DFT results

* ZrMoGe2 in R-3m, on the lattice of ZrTaGe2: r²SCAN density of states within about 0.2 eV of the Fermi level 0.628 states/eV per atom, mean Fermi velocity 3.097 10⁵ m/s
* SrSi2 in P6/mmm: PW91 density of states within about 0.2 eV of the Fermi level 0.575 states/eV per atom, mean Fermi velocity 6.435 10⁵ m/s
* VB2 in R-3m: GGA-PBEsol density of states within about 0.2 eV of the Fermi level 0.197 states/eV per atom, Drude plasma energy (in the basal plane) 1.723 eV, resistivity times mean free path, ρλ (mean over directions) 48.69 10⁻¹⁶ Ω m², resistivity times mean free path, ρλ (in the basal plane) 48.18 10⁻¹⁶ Ω m²
* LiRh2La2 in P4/mbm: rSCAN density of states within about 0.2 eV of the Fermi level 0.699 states/eV per atom
* LaB6 in Pm-3m, ε_biax = -1.6% in the (001) plane: GGA-PBE density of states within about 0.2 eV of the Fermi level 0.128 states/eV per atom, energy relative to the unstrained cell 8.561 meV/atom, mean in-plane stress, positive in tension -8.497 GPa
* Al2AgTi in I-4m2: GGA-PBE density of states within about 0.2 eV of the Fermi level 0.785 states/eV per atom, mean Fermi velocity 3.752 10⁵ m/s
* TiN, uniaxial [110] strain of -2.4%: GGA-PBEsol density of states within about 0.2 eV of the Fermi level 0.397 states/eV per atom, mean Fermi velocity 7.322 10⁵ m/s, Drude plasma energy (mean over directions) 7.980 eV, resistivity times mean free path, ρλ (mean over directions) 5.932 10⁻¹⁶ Ω m², energy relative to the unstrained cell 7.964 meV/atom, uniaxial stress, positive in tension -11.83 GPa; vs observed: unstrained TiN (Fm-3m): plasma energy = 7 eV
* RhS2 in P42/mnm: GGA-PBEsol density of states within about 0.2 eV of the Fermi level 1.187 states/eV per atom
* B2 TiRu in Pm-3m, +1% biaxial strain in the (001) plane, other dimensions held: PBE+rVV10L density of states within about 0.2 eV of the Fermi level 0.272 states/eV per atom, mean Fermi velocity 6.240 10⁵ m/s, Drude plasma energy (mean over directions) 4.669 eV, Drude plasma energy (in the basal plane) 4.665 eV, Drude plasma energy (along c) 4.677 eV, resistivity times mean free path, ρλ (mean over directions) 15.67 10⁻¹⁶ Ω m²
* NbC in Cmcm, using the NbB cell parameters: GGA-PBEsol density of states within about 0.2 eV of the Fermi level 0.557 states/eV per atom, mean Fermi velocity 5.739 10⁵ m/s, Drude plasma energy (mean over directions) 7.119 eV, resistivity times mean free path, ρλ (mean over directions) 6.519 10⁻¹⁶ Ω m²
* GeSe2, sheet, two layers, turned 180°, Se over a deeper Se: PBE+D3(BJ) density of states within about 0.2 eV of the Fermi level 0.256 states/eV per atom, binding energy of the two layers 0.385 J/m²
* B2 AlCo in Pm-3m: GGA-PBEsol density of states within about 0.2 eV of the Fermi level 0.402 states/eV per atom, Drude plasma energy (mean over directions) 4.035 eV, resistivity times mean free path, ρλ (mean over directions) 16.96 10⁻¹⁶ Ω m²
* NbW2 in P-3m1: GGA-PBE density of states within about 0.2 eV of the Fermi level 0.447 states/eV per atom, mean Fermi velocity 7.785 10⁵ m/s
* β-Sn in I41/amd, at 2 GPa: GGA-PBE density of states within about 0.2 eV of the Fermi level 0.478 states/eV per atom, mean Fermi velocity 12.73 10⁵ m/s, Drude plasma energy (mean over directions) 9.117 eV, Drude plasma energy (in the basal plane) 9.412 eV, Drude plasma energy (along c) 8.495 eV, resistivity times mean free path, ρλ (mean over directions) 8.258 10⁻¹⁶ Ω m²
* ordered W0.75Mo0.25 in P4/mmm: GGA-PBEsol density of states within about 0.2 eV of the Fermi level 0.526 states/eV per atom, shear modulus (Hill average) 148.9 GPa, Young's modulus (Hill average) 385.5 GPa, elastic constant C11 506.8 GPa, elastic constant C12 230.1 GPa, elastic constant C13 201.5 GPa
* hexagonal HfB2, at 2.5 GPa: GGA-PBEsol density of states within about 0.2 eV of the Fermi level 0.098 states/eV per atom, Drude plasma energy (mean over directions) 4.758 eV, Drude plasma energy (in the basal plane) 4.842 eV, Drude plasma energy (along c) 4.585 eV, resistivity times mean free path, ρλ (mean over directions) 21.54 10⁻¹⁶ Ω m², resistivity times mean free path, ρλ (in the basal plane) 20.78 10⁻¹⁶ Ω m²
* Heusler AlPd2Zr in Fm-3m: LDA density of states within about 0.2 eV of the Fermi level 0.660 states/eV per atom, mean Fermi velocity 4.308 10⁵ m/s
* IrV3 in Pm-3n, using the Ti3Ir cell parameters: GGA-PBEsol density of states within about 0.2 eV of the Fermi level 0.802 states/eV per atom
* AuCuSn2 in P-3m1: LDA density of states within about 0.2 eV of the Fermi level 0.309 states/eV per atom, mean Fermi velocity 11.71 10⁵ m/s, Drude plasma energy (mean over directions) 8.034 eV, Drude plasma energy (in the basal plane) 8.465 eV, Drude plasma energy (along c) 7.093 eV, resistivity times mean free path, ρλ (mean over directions) 9.529 10⁻¹⁶ Ω m²
* Zn2CaSb2 in P-3m1, ε_biax = -1% in the (0001) plane: AM05 density of states within about 0.2 eV of the Fermi level 0.032 states/eV per atom
* LuNi2Ge2 in I4/mmm: GGA-PBEsol density of states within about 0.2 eV of the Fermi level 0.640 states/eV per atom, shear modulus (Hill average) 47.24 GPa, Young's modulus (Hill average) 127.0 GPa, elastic constant C11 198.7 GPa, elastic constant C12 77.66 GPa, elastic constant C13 116.3 GPa
* rock-salt ScN in Fm-3m, uniaxial [001] strain of +1%: GGA-PBE density of states within about 0.2 eV of the Fermi level 0.019 states/eV per atom, energy relative to the unstrained cell 1.072 meV/atom, uniaxial stress, positive in tension 3.301 GPa
* Sn2CuAg5 in Pmm2, uniaxial [100] strain of -3%: GGA-PBE density of states within about 0.2 eV of the Fermi level 0.286 states/eV per atom, energy relative to the unstrained cell 3.566 meV/atom, uniaxial stress, positive in tension -1.982 GPa
* Ag2BC2 in I4/mmm: vdW-DF-C09 density of states within about 0.2 eV of the Fermi level 0.364 states/eV per atom